Computed values

HfZnO3 (space group Amm2) by HSE => unit cell volume 170.6 Å³, number of formula units Z 2
Ge2Si (space group I4/mmm) by GGA-PBEsol => unit-cell volume (6 atoms) 114.5 Å³
Cd4SSeTe2 (space group Pmm2) by r²SCAN => cell volume 199.0 Å³, number of formula units Z 1
NbTaHf2C4 (space group Cmmm) by GGA-PBEsol => cell volume V 184.6 Å³, number of formula units Z 2, volume per atom 11.54 Å³
CsCl-type CuY by PET-OMAD-S (machine-learned potential) => unit cell volume 40.14 Å³, number of formula units Z 1, volume per atom 20.07 Å³
fluorite CdF2 (space group Fm-3m) by GGA-PBE => unit cell volume (Z = 4) 164.7 Å³
IrRuTiMg (space group F-43m) by TPSS => unit cell volume 233.5 Å³, number of formula units Z 4
BeLiSb (space group P4/nmm) by r²SCAN => cell volume V 108.7 Å³, number of atoms in the cell 6, volume per atom 18.11 Å³